Calculated properties

Task: estimate the DD-RSH-CAM result for interstitial H in Sr7GeN6 (Pbcn).
Answer: transition level above valence band (+1/-1) 2.39 eV and transition level below conduction band (+1/-1) 0.12 eV

Task: estimate the DFT (r2SCAN) result for HfIr2Si2 (P4/nmm).
Answer: interband ε2 (0.5 eV) 56, interband ε2 (0.75 eV) 29, interband ε2 (1 eV) 18, interband ε2 (1.25 eV) 14, interband ε2 (1.5 eV) 18 and interband ε2 (2 eV) 15